Calculated properties

PET-OMat-S (machine-learned potential) gives hexagonal Mo₂Nb₃N₅ (molybdenum niobium nitride) (P6̄m2, #187) a unit cell volume of 107.4 Å³, a number of formula units Z of 1 and a volume per atom of 10.74 Å³.